Computed values

When orthorhombic BaTiO₃(010) on a cubic InP(110) substrate is calculated with r²SCAN+rVV10 with HSE06 band edges, the barrier height for holes going from BaTiO₃ to InP is -3.12 eV and the barrier height for electrons going from InP to BaTiO₃ is -0.989 eV.